Calculated properties

With r2SCAN meta-GGA, we obtain for tetragonal Ti2NiAl (P4/mmm) a magnitude of the Ni quadrupole coupling constant of 15.6 MHz, a position of the highest-frequency peak in the nickel NQR spectrum of 7.82 MHz, an electric field gradient Vzz at Al of -2.24 ×10²¹ V/m², a quadrupole asymmetry parameter for aluminum of 0.00, a magnitude of the Al quadrupole coupling constant of 7.95 MHz and a position of the highest-frequency peak in the aluminum NQR spectrum of 2.39 MHz. Calculations on CaHfAu2 (P4/mmm) with HSE06 hybrid DFT yield a lowest zone-centre optic mode frequency (negative when imaginary) of 66.52 1/cm. With mBEEF, we obtain for a neutral S interstitial in Li2US3 (C2/m) (36-atom cell, from the pure elements) (remark: doubtful: it includes the strain energy of another functional's geometry) a formation enthalpy of 1.12 eV. Calculations on silicon substituting for aluminum next to an aluminum vacancy in aluminium nitride (AlN) with r2SCAN meta-GGA yield a (+/2+) double donor level above the valence band of -0.33 eV, a (0/+) donor level above the valence band of 0.76 eV, a (-/0) acceptor level above the valence band of 1.56 eV and a (2-/-) double acceptor level above the valence band of 1.93 eV. With HSE06 hybrid DFT, we obtain for lanthanum substituting for zirconium next to magnesium substituting for hafnium in ordered Hf0.5Zr0.5O2 (Pc) (alloy with ordered site occupancy) a binding energy of the complex for Fermi energy at mid-gap (> 0 is attractive) of -0.19 eV and a binding energy of the complex for Fermi energy at the conduction band edge (> 0 is attractive) of -0.19 eV. With r2SCAN meta-GGA, we obtain for monoclinic CuV2Se4 (Pm) a DOS at the Fermi level of 0.45 per eV per atom. With r2SCAN meta-GGA, we obtain for an orthorhombic Ba4Nb14O23(100) slab (Cmmm) (Ba2Nb3O8 termination above Nb8O7) a mean tensile surface stress (τ11 + τ22)/2 of 2.3 N/m. Calculations on monoclinic NaTlNpS3 (P2_1/m) with HSE06 hybrid DFT yield a calculated VBM–CBM gap of 1.71 eV. With r2SCAN meta-GGA, we obtain for Sc3ZrCo4 (P4/mmm) a bulk modulus K of 111 GPa. With r2SCAN+rVV10 with HSE06 band edges, we obtain for arsenic on the indium site in indium monoarsenide (InAs) (in the growth limit that most favours this defect) (remark: further charges may be stable) a formation energy with the Fermi level at midgap of 1.05 eV. Calculations on orthorhombic LuInO3 (Ibca) with r2SCAN+rVV10 yield a rigidity modulus of 64 GPa and a Young's modulus of 170 GPa. Calculations on hexagonal NbN(10-11) covered by cubic Pt(100), fit 4 with r2SCAN+rVV10 yield a work of separation W_sep of 5.35 J/m2, a minimum atom–atom distance between film and substrate of 2.61 Å and a V_CPD of 2.23 eV.